formula, symmetry, functional, remark, theoretical E_g^dir [eV]
Rb3PrTb2S6, "C2/m, monoclinic", HSE06, 4f levels left out, 3.50
Na2MgTe2, "Ibam, orthorhombic", HSE06, -, 2.96